## AlCrO4 [Cmmm]
r²SCAN+U results
G: 136 GPa
tensile modulus: 339 GPa
negative ratio of transverse to axial strain: 0.24
ρ: 4.36 g/cm3
bulk modulus −V(∂P/∂V): 219 GPa
universal anisotropy factor A$_{U}$: 1.1

## BaBiPt$_{2}$Sn [P2$_{1}$/m, No. 11]
r²SCAN+rVV10 results
G: 24.2 GPa
tensile modulus: 66.6 GPa
negative ratio of transverse to axial strain: 0.38
ρ: 11.4 g/cm3
bulk modulus −V(∂P/∂V): 90.0 GPa
universal anisotropy factor A$_{U}$: 0.70

## CoGe$_{2}$Ni$_{9}$ [P4/mmm, No. 123]
r²SCAN results
G: 97.9 GPa
tensile modulus: 255 GPa
negative ratio of transverse to axial strain: 0.30
ρ: 9.28 g/cm3
bulk modulus −V(∂P/∂V): 213 GPa
universal anisotropy factor A$_{U}$: 0.39

## Cu$_{2}$NbO$_{8}$SmSr$_{2}$ [I4/mcm, No. 140]
r²SCAN results
G: 79.8 GPa
tensile modulus: 202 GPa
negative ratio of transverse to axial strain: 0.27
ρ: 6.42 g/cm3
bulk modulus −V(∂P/∂V): 141 GPa
universal anisotropy factor A$_{U}$: 0.41

## LiSnF5 [C2/c]
r²SCAN results
G: 11 GPa
tensile modulus: 28 GPa

## CCr$_{3}$Ga [Pm$\bar{3}$m, No. 221]
r²SCAN results
G: 126 GPa
tensile modulus: 292 GPa

## CuTe$_{2}$Ti$_{6}$ [P$\bar{6}$2m, No. 189]
r²SCAN results
G: 63.6 GPa
tensile modulus: 163 GPa
negative ratio of transverse to axial strain: 0.28
ρ: 6.35 g/cm3
bulk modulus −V(∂P/∂V): 123 GPa
universal anisotropy factor A$_{U}$: 0.04

## Al$_{5}$CuTe$_{8}$ [P$\bar{4}$2m, No. 111]
r²SCAN+rVV10 results
G: 22.4 GPa
tensile modulus: 56.2 GPa
negative ratio of transverse to axial strain: 0.26
ρ: 4.80 g/cm3
bulk modulus −V(∂P/∂V): 38.7 GPa
universal anisotropy factor A$_{U}$: 0.85